| Crystal | Symmetry | Functional | Remark | Result |
|---|---|---|---|---|
| CaNpO2(SeO3)2 | P-1, #2 | r2SCAN+U | - | electron occupation of the 2p subshell per oxygen atom 4.7; centre of gravity of the occupied O 2p states with respect to the top of the valence band -2.53 eV |
| Na2CdCoO4 | I-4, #82 | r2SCAN+U | - | energy above the hull (EAH) 109 meV/atom; theoretical density 4.52 g/cm3 |
| YZr2Ga2 | P4/mbm | r2SCAN | - | orbital-resolved DOS at E_F for Y 4d (eV⁻¹ per Y atom) 1.05; orbital-resolved DOS at E_F for Zr 4d (eV⁻¹ per Zr atom) 1.13; orbital-resolved DOS at E_F for Ga 4s (eV⁻¹ per Ga atom) 0.007; orbital-resolved DOS at E_F for Ga 4p (eV⁻¹ per Ga atom) 0.18 |
| Mn2GeTaSe6 | R-3m, #166 | r2SCAN+rVV10 | the magnetic order is undecided | largest atomic magnetic moment 3.44 μ_B; μ_0M 0.36 T; absolute value of the spin polarization at E_F 52 %; min(E_non-FM) − E_FM 1 meV per magnetic atom |